Simulation summary

[r2SCAN] Co₂TaMg (space group #225): CIE L* = 78, CIELAB a* (+ red, − green) = 0.00, b* coordinate in CIELAB colour space = -3, chroma C* = 3
[SevenNet-0 (machine-learned potential)] TiLa₂PbO₆ (space group #148): atomic volume = 15.4 Å^3/atom
[r²SCAN+rVV10 with HSE06 band edges] tungsten(VI) oxytetrabromide (WOBr₄) (space group #79), Se(Br) defect (remark: further charges may be stable): zero-phonon line energy E_ZPL for capture of a hole by the defect with charge -1 = 1.19 eV, E_rel (h⁺ capture at q = -1) = 0.36 eV, mean phonon energy of the q → q + 1 hole-capture transition with q = -1 = 23 meV, lower bound on the Huang–Rhys factor S for hole capture in charge state -1 = 15.8, ΔE_b (classical, nonradiative hole capture, q = -1) = 0.47 eV, PL peak position for radiative hole capture by the -1 charge state = 0.82 eV
[r²SCAN+rVV10 shifted to the HSE06 gap] UI₂F (space group #160): theoretical onset energy in excess of the band gap E_g = 0.27 eV, optical absorption edge at 10 μm⁻¹ (direct transitions only) = 2.42 eV, optical absorption coefficient for vertical transitions at a wavelength of 589 nm = 0.57 per μm, photovoltaic efficiency limit of a 0.5 μm film from direct optical transitions = 16.8 %
[r²SCAN, from the Fermi surface] NaSrCl4 (space group I41/amd): directionally averaged Drude plasma energy = 1.85 eV
[r2SCAN] Os₂Eu₃O₁₀ (space group #12): atomic volume = 12.5 Å^3/atom
[r2SCAN] uranium dibismuthide (UBi₂) (space group #129) (remark: not the ground state): average DOS within approximately ±0.4 eV of the Fermi level = 1.366 states/eV per atom, DOS spin polarization near E_F = 56.25 %, maximum site-projected spin moment = 2.439 Bohr magnetons [expt.: ordered moment 2.1 μB (Cu2Sb type, for U, neutron diffraction)]
[r2SCAN] Ca₅Ba₂ (space group #166): single-crystal elastic constant C11 = 30.0 GPa, single-crystal elastic constant C12 = 8.7 GPa, single-crystal elastic constant C13 = 3.3 GPa, single-crystal elastic constant C33 = 33.4 GPa, single-crystal elastic constant C44 = 6.5 GPa, single-crystal elastic constant C14 = 4.9 GPa
[r2SCAN] AlPO4-31 (space group R-3): electron occupation of the 3p subshell per aluminum atom = 0.7, occupied Al 3p band centre relative to the VBM = -4.29 eV, electron occupation of the 3p subshell per phosphorus atom = 1.1, occupied P 3p band centre relative to the VBM = -5.09 eV, electron occupation of the 2p subshell per oxygen atom = 5.1, occupied O 2p band centre relative to the VBM = -2.60 eV
[r2SCAN] c-boron nitride: Fröhlich α (electrons) = 0.469, e⁻ polaron binding energy = 76 meV, electron-polaron mass m_pol = 0.42 mₑ, α_h = 0.645, E_bind of the hole polaron = 105 meV, polaron-renormalized hole effective mass = 0.83 mₑ
[N12] Nb8Fe (space group Fmmm), (001) surface, 20.5 Å film (remark: doubtful: it includes the strain energy of another functional's geometry): specific surface energy = 2.53 J/m^2
[r²SCAN+rVV10] PtBaSb₂ (space group #63): atomic volume = 27.8 Å^3/atom
[r2SCAN] WTiZnO₆ (space group #163): Ti NQCC (absolute value) = 6.74 MHz, highest Ti NQR frequency = 1.45 MHz, V_zz at the W nucleus = 10.7 ×10²¹ V/m², EFG asymmetry parameter η at the W site = 0.00, V_zz at the O nucleus = 3.26 ×10²¹ V/m², EFG asymmetry parameter η at the O site = 0.46
[r2SCAN] CaCoNiAs2 (space group I-4m2) (remark: metallic, and in good metals electrons carry most of the heat): B/G ratio = 1.60, compressional wave velocity = 5.06 km s⁻¹, shear wave velocity = 2.95 km s⁻¹, Debye sound velocity v_D = 3.27 km s⁻¹, Debye characteristic temperature = 384 K, glass limit of κ_lat = 0.95 W/m·K
[HSE06] SnHgAs₂ (space group #122): E_f = -0.08 eV atom⁻¹
[r2SCAN] Ba3GaGe3 (space group Imm2): T_c (μ* = 0.10) = 2.9 K, T_c (μ* = 0.16) = 1.5 K